Calculated properties

r²SCAN gives BiY4Sb3 [Pm-3m] a unit cell volume (Z = 1) of 242.7 Å³.
GGA-PBEsol predicts that AlCa2LiSi2 [Ibam] has a unit-cell volume (24 atoms) of 496.8 Å³.
r²SCAN predicts that Ta3ZrN6 [Ia-3] has a unit-cell volume (80 atoms) of 953.6 Å³ and a volume per atom of 11.92 Å³.
r²SCAN gives CuRhRuTa [F-43m] a conventional cell volume (Z = 4) of 227.0 Å³.
r²SCAN predicts that MoTiN2 [P4/mmm] has a conventional cell volume of 39.33 Å³ and a number of formula units Z of 1.
GGA-PBEsol gives ReLi2O4 [Cmce] a volume of the conventional unit cell of 285.3 Å³, a number of atoms in the cell of 28 and a volume per atom of 10.19 Å³.
DFT-LDA predicts that CoMoSi [F-43m] has a unit cell volume of 161.8 Å³ and a number of formula units Z of 4.
r2SCAN+rVV10 gives PaIn2HgI6 [R3] a volume of the unit cell (hexagonal axes) of 1391 Å³ and a number of atoms in the cell of 30.
r²SCAN gives V6MgS12 [P21/m] a volume of the conventional unit cell (38 atoms) of 703.0 Å³.
HSE predicts that CsCl-type InRh has a cell volume of 32.70 Å³ and a number of formula units Z of 1.
GGA-PBE predicts that AlGaMn4C4 [C2/m] (remark: not the ground state) has a cell volume of 210.2 Å³, a number of formula units Z of 2 and a volume per atom of 10.51 Å³.
PET-OMat-S (machine-learned potential) predicts that ZrTa2WC4 [C2/m] has a cell volume V of 182.4 Å³, a number of atoms in the cell of 16 and a volume per atom of 11.40 Å³.